AlEu3S7V [P63]
functional: DFT (r2SCAN)
net magnetization: 1.75 μB per atom

MgPbZr6(0001) surface [P-6m2]
functional: the study of adsorption in BEEF-vdW (on RPBE's structures)
BEEF-vdW ensemble spread of the H* binding energy: 0.09 eV

lanthanum tantalate [C2/c]
functional: DFT (r2SCAN)
E_f: -3.52 eV/atom

OsB2 on ZnO(0001)
functional: r²SCAN with HSE06 band edges
remark: this method failed its lab check
Schottky barrier to the conduction band: -0.54 eV
Schottky barrier to the valence band: 3.04 eV

Al4La3Rh2 [C2/m]
functional: DFT (r2SCAN)
bare Drude plasma energy: 2.53 eV
smallest principal Drude plasma energy ħω_p: 2.21 eV
lowest bulk plasmon energy: 12.95 eV
plasmonic quality factor −ε_1/ε_2 at 633 nm: 0.24
percentage of solar radiation absorbed by an opaque slab: 42 %
daylight transmittance of a 10 nm film: 28 %

C12H14MnN4O14 [P-1], at 0.5 GPa
functional: PBE0-1/3
net magnetization: 0.11 μB per atom

NbMoB2 [Pmc21]
functional: r²SCAN+SOC
average volume per atom: 10.9 A^3/atom

LaNbOP(100) surface [P4/nmm], 12.0 Å slab
functional: hybrid DFT (HSE06)
theoretical bandgap: 0.00 eV